DFT results

Formula  Space group  Case  Theory  Remark  Result
cubic PtSnZr6  #200  (201) face  DFT-r2SCAN  -  E_surf 1.83 J m⁻²
orthorhombic Fe3Ni8  #65  -  DFT-r2SCAN  -  mean atomic volume 10.9 A^3/atom
cubic Cl6GeKLi  #216  -  r²SCANh  -  theoretical minimum direct band gap 3.063 eV
Mg3InBi  Cmcm  -  r²SCAN+rVV10  -  electron occupation of the 6p subshell per bismuth atom 4.5; centroid of the occupied Bi 6p PDOS (EF = 0) -2.90 eV
orthorhombic AlF6NaSr  #33  -  DFT-r2SCAN  -  mean Bader basin volume V_Bader of Na 7.8 Å³; mean Bader basin volume V_Bader of Sr 16.6 Å³; mean Bader basin volume V_Bader of Al 3.0 Å³; mean Bader basin volume V_Bader of F 14.2 Å³
trigonal BaMg2As2 (10-11) with a hexagonal InN (10-10) overlayer  -  -  r²SCAN+rVV10  -  ideal work of separation 1.23 J m⁻²; shortest distance across the interface 2.00 Å; interface dipole barrier 1.33 eV
trigonal ordered Hg0.5Cd0.5Te  #156  at T = 300 K  r²SCAN+rVV10  -  percentage ratio of third-order to harmonic forces under classical thermal sampling 26; Γ_4ph as a percentage of Γ_total for heat-carrying phonons 47; coherences' conductivity κC as a percentage of total lattice thermal conductivity 7
AgGaP2Se6  P-31c  sheet, 2 layers  SCAN  -  surface electron affinity 4.53 eV
orthorhombic NiTi2Zr  #63  -  DFT-r2SCAN  -  magnetic moment per atom 0.00 μ_B/atom
monoclinic CCl3F3Si  #12  -  DFT-HSE06  -  theoretical bandgap energy 7.72 eV
hexagonal barium magnesium orthosilicate  #173  n-type conduction  HSE06 with spin–orbit coupling  -  Seebeck coefficient S at T = 600 K and doping concentration 1e+18 cm⁻³ -489 uV/K; Seebeck coefficient S at T = 600 K and doping concentration 1e+19 cm⁻³ -295 uV/K; Seebeck coefficient S at T = 600 K and doping concentration 1e+20 cm⁻³ -125 uV/K
hexagonal niobium diselenide  #194  -  r²SCAN+rVV10  -  average Nb Bader charge 1.56 e; average Se Bader charge -0.78 e
monoclinic Fe6Zn5  #12  u: 6.6, double counting: fixed, bands: pbesol, kelvin: 600  PBEsol+DMFT at 600 K with U = 6.6 eV and a fixed double counting  -  proportion of states on the magnetic ions at the poorer edge of the DMFT band gap, defined as 0 if the gap is absent or set by a broad band 0.00 %
rhombohedral Ga2HfMgO6  #146  -  DFT-PBEsol  -  theoretical minimum direct band gap 3.666 eV
PtSe2  P-3m1  -  OFR2  -  formation enthalpy -0.43 eV atom⁻¹
BaSrGaGeN  P21/m  -  r²SCAN+rVV10  may be too low, without LO-TO splitting  ω_max 625 cm^-1